When Ba2CoGa [No. 160] (with the lattice vectors of Ba2PtGa) is calculated with PBEsol+DMFT, the electronic specific-heat coefficient γ is 10.328 mJ/(mol K²).